{"compound": "ScAl4BN6", "space_group": "P3m1, No. 156", "method": "PBEsol", "unit-cell volume (Z = 1) [Å³]": 124.2}
{"compound": "lanthanum palladium arsenide (LaPdAs2)", "space_group": "P4/nmm, No. 129", "method": "r²SCAN", "unit-cell volume (Z = 2) [Å³]": 175.4, "volume per atom [Å³]": 21.92}
{"compound": "YbSiBr6", "space_group": "P1, No. 1", "method": "r2SCAN+rVV10", "unit-cell volume (32 atoms) [Å³]": 1141}
{"compound": "B2O2S", "space_group": "P21, No. 4", "method": "r2SCAN+rVV10", "unit-cell volume [Å³]": 581.2, "number of atoms in the cell": 40, "volume per atom [Å³]": 14.53}
{"compound": "Sr2Mg2SeS3", "space_group": "Pmm2, No. 25", "method": "LDA", "unit-cell volume (8 atoms) [Å³]": 181.3, "volume per atom [Å³]": 22.66}
{"compound": "Ti-Cu-Al compound TiCu4Al3", "space_group": "I4/mmm, No. 139", "method": "MACE-MPA-0 (machine-learned potential)", "unit-cell volume [Å³]": 217.5, "number of formula units Z": 2}
{"compound": "half-Heusler MnCuSb", "method": "PBE", "remark": "not the ground state", "unit-cell volume [Å³]": 228.7, "number of formula units Z": 4, "volume per atom [Å³]": 19.06}
{"compound": "ordered YSn0.75Si1.25", "space_group": "C2, No. 5", "method": "PET-OMAD-S (machine-learned potential)", "unit-cell volume (24 atoms) [Å³]": 536.6}
{"compound": "Heusler TiRu2Al", "space_group": "Fm-3m", "method": "PET-OMat-S (machine-learned potential)", "unit-cell volume (Z = 4) [Å³]": 225.7}
{"compound": "PbSnSSe", "space_group": "Pmm2, No. 25", "method": "LDA", "unit-cell volume (8 atoms) [Å³]": 198.9}
{"compound": "face-centered cubic Cu", "method": "r²SCAN", "unit-cell volume (4 atoms) [Å³]": 45.92}
{"compound": "Ba2MgSO6", "space_group": "Fm-3m, No. 225", "method": "SevenNet-0 (machine-learned potential)", "unit-cell volume [Å³]": 503.7, "number of formula units Z": 4}
{"compound": "NiCu", "space_group": "Cmmm", "method": "vdW-DF-C09", "unit-cell volume [Å³]": 43.47, "number of formula units Z": 2}
{"compound": "rutile TiO2", "method": "PET-MAD-S 1.6+D3(BJ) (machine-learned potential)", "unit-cell volume (Z = 2) [Å³]": 61.87}
{"compound": "Ba2CePuO6", "space_group": "Fm-3m", "method": "CHGNet 0.3.0+D3(BJ) (machine-learned potential)", "unit-cell volume (Z = 4) [Å³]": 684.9, "volume per atom [Å³]": 17.12}
{"compound": "TiTaNbCo9", "space_group": "P4mm", "method": "MACE-MPA-0 (machine-learned potential)", "unit-cell volume [Å³]": 144.2, "number of formula units Z": 1}
{"compound": "silver iridium oxide (Ag2Ir2O5)", "space_group": "P2/m, No. 10", "method": "r²SCAN", "unit-cell volume (36 atoms) [Å³]": 429.1}
{"compound": "La-Cu-Zn compound LaCu2Zn2", "space_group": "Fmmm, No. 69", "method": "HSE06", "unit-cell volume (Z = 4) [Å³]": 376.6}
{"compound": "LaTaP2Cl2", "space_group": "R-3m, No. 166", "method": "r²SCAN", "unit-cell volume (hexagonal axes, 18 atoms) [Å³]": 418.4}
{"compound": "Pd-Pt-Ag compound PdPtAg2", "space_group": "R-3m, No. 166", "method": "r²SCAN", "unit-cell volume (hexagonal axes, Z = 3) [Å³]": 191.5}
{"compound": "ordered Nb2Te0.75S0.25", "space_group": "I4mm, No. 107", "method": "HSE06+D3(BJ)", "unit-cell volume [Å³]": 454.6, "number of atoms in the cell": 24}
{"compound": "Hg4BeSe4Te", "space_group": "Imm2, No. 44", "method": "MACE-MPA-0 (machine-learned potential)", "unit-cell volume [Å³]": 579.0, "number of formula units Z": 2}
{"compound": "GaAl2PBi2", "space_group": "Imm2, No. 44", "method": "TM", "unit-cell volume [Å³]": 326.7, "number of formula units Z": 2, "volume per atom [Å³]": 27.23}
{"compound": "Ti3CN2", "space_group": "P-3m1, No. 164", "method": "PET-OMAD-S (machine-learned potential)", "unit-cell volume [Å³]": 56.81, "number of formula units Z": 1, "volume per atom [Å³]": 9.468}
{"compound": "titanite-type CaSi2O5", "method": "PBE", "unit-cell volume [Å³]": 331.5, "number of formula units Z": 4}
{"compound": "CsCdCl2Br", "space_group": "P4/mmm, No. 123", "method": "r2SCAN+D4", "unit-cell volume (Z = 1) [Å³]": 151.9}
{"compound": "HfZn3", "space_group": "Fm-3m", "method": "RPBE", "unit-cell volume (16 atoms) [Å³]": 268.6}
{"compound": "rhenium gallium carbide (Re2GaC)", "space_group": "R3m, No. 160", "method": "optB86b-vdW", "unit-cell volume (hexagonal axes) [Å³]": 150.3, "number of formula units Z": 3}
{"compound": "Ta-Ni-Be compound TaNi4Be", "space_group": "R3m, No. 160", "method": "r²SCAN", "unit-cell volume (hexagonal axes, 18 atoms) [Å³]": 198.5}
{"compound": "hafnium zirconium carbide (HfZr2C2)", "space_group": "R-3m, No. 166", "method": "PET-MAD-S 1.6 (machine-learned potential)", "unit-cell volume (hexagonal axes, Z = 3) [Å³]": 233.6}
{"compound": "Hf-Rh-Pt compound HfRhPt", "space_group": "P63/mmc, No. 194", "method": "PET-MAD-S 1.6 (machine-learned potential)", "unit-cell volume [Å³]": 97.63, "number of atoms in the cell": 6}
{"compound": "tetragonal YNbO4", "space_group": "I41/a", "method": "PET-OMAD-S (machine-learned potential)", "unit-cell volume (24 atoms) [Å³]": 291.5, "volume per atom [Å³]": 12.14}